Simulation summary

formula; symmetry; method; scattering efficiency of the strongest Raman line above 50 cm⁻¹ in HSE06 [10⁻⁹ per cm and steradian]; scattering efficiency of all the Raman lines above 50 cm⁻¹, longitudinal ones aside, in HSE06 [10⁻⁹ per cm and steradian]; share of the strongest Raman line in the spectrum's area, in HSE06 [%]; highest vibration at Γ, without the longitudinal shift, in HSE06 [cm⁻¹]
CrTaO4; P2/c; HSE; 98.1; 756.2; 13; 839